DFT results

Task: estimate the r²SCAN+rVV10 result for BaCu in R-3m.
Answer: layer strain upon isolation from the bulk -0.4 %, interlayer spacing in the crystal 8.23 angstrom and closest interlayer contact distance 4.83 angstrom

Task: estimate the r²SCAN+rVV10 result for ScTe3 in Cmcm.
Answer: layer strain upon isolation from the bulk 0.0 %, interlayer spacing in the crystal 12.42 angstrom and closest interlayer contact distance 4.28 angstrom

Task: estimate the r²SCAN+rVV10 result for ErTmGeI2 in R3m.
Answer: layer strain upon isolation from the bulk 0.0 %, interlayer spacing in the crystal 10.45 angstrom and closest interlayer contact distance 4.21 angstrom